First-principles data

Within r²SCAN, Pd4Pt2Zn in C2/m is found to have a PDOS(EF) of palladium 4d orbitals per eV per atom of Pd of 1.14, a PDOS(EF) of platinum 5d orbitals per eV per atom of Pt of 1.34 and a PDOS(EF) of zinc 3d orbitals per eV per atom of Zn of 0.013.
Within r²SCAN, ordered Ba0.5Sr0.5Pt2Sn in P-6m2 is found to have a 400–700 nm absorption cross section per volume of a sphere in water in the small-particle limit of 31 μm²/μm³ and a 700–1350 nm absorption cross section per volume of a sphere in water in the small-particle limit of 3.0 μm²/μm³.
Within r2SCAN+rVV10, Sn3AsTeSe in P21/m is found to have an average interband dielectric loss factor ε″ over the 800–2500 nm band of 20.
Within r²SCAN, K4Li2TiGe4O13 in P4nc is found to have a switching energy barrier ΔE (upper limit) of 139 meV per atom, an upper bound to the double-well depth of the polar distortion of 139 meV per atom, an upper bound on the ideal switching field of 113 MV/cm and an energy difference ΔE (non-polar reference minus polar structure) of 139 meV per atom.
A neutral sulfur-on-mercury antisite in Cd4Hg2S5Te in C222 (24-atom cell, chemical potentials of the pure elements) was studied in mBEEF (remark: doubtful: it includes the strain energy of another functional's geometry), where its E_f equals 2.2 eV.
Within PET-OMat-S (machine-learned potential), BaPb2S3 in Immm is found to have a lowest optical-branch frequency at the BZ center (negative for an imaginary mode) of -59.98 cm⁻¹.
Within r²SCAN, YCu2 in Imma is found to have a nearest-neighbour Cu–Cu distance of 2.47 Å and a nearest-neighbour Y–Cu distance of 2.95 Å.
Within r²SCAN, Mg2IrSn2 in C2/m is found to have an average Bader volume of Mg of 7.1 Å³, an average Bader volume of Ir of 33.0 Å³ and an average Bader volume of Sn of 30.4 Å³.
Within HSE06 + spin-orbit coupling, holes in InSnF3 in Cm is found to have a Seebeck coefficient S at T = 900 K and doping concentration 1e+18 cm⁻³ of 620 μV K⁻¹, a Seebeck coefficient S at T = 900 K and doping concentration 1e+19 cm⁻³ of 422 μV K⁻¹, a Seebeck coefficient S at T = 900 K and doping concentration 1e+20 cm⁻³ of 231 μV K⁻¹ and a Seebeck coefficient S at T = 900 K and doping concentration 1e+21 cm⁻³ of 84 μV K⁻¹.
ordered Hf0.25Zr0.75Se1.5Te0.5 in P3m1 (at 4.5 gigapascals) was studied in LDA, where its mean density of states in a window of roughly ±0.4 eV centred on EF equals 0.254 states/eV per atom.
Within HSE06, BeCdO2 in I-42d (at 12 gigapascals) is found to have a theoretical bandgap of 3.1 eV.
Within r²SCAN, PtSi64 in R-3m is found to have a heat of formation of 0.0 eV/atom.
Within r²SCAN, V2NiRh5 in I4/mmm is found to have a bandwidth of hyperbolic dispersion of 0.00 eV and an average interband dielectric loss factor ε″ over the 800–2500 nm band of 74.
Within r²SCAN, YbPdAs in P-62m is found to have a ρλ along the worst axis of 29.9 ×10⁻¹⁶ Ω m² and a current spin polarization of 34 %.
Within r²SCAN, PtSiSb in Pbca is found to have a square root of the per-axis mean-square displacement (MSD) of Pt at 298 K of 0.059 Å, a square root of the per-axis mean-square displacement (MSD) of Si at 298 K of 0.071 Å and a square root of the per-axis mean-square displacement (MSD) of Sb at 298 K of 0.065 Å.
RbMg4As2P in P4/mmm was studied in r2SCAN+rVV10, where its heat of formation equals -0.8 eV/atom.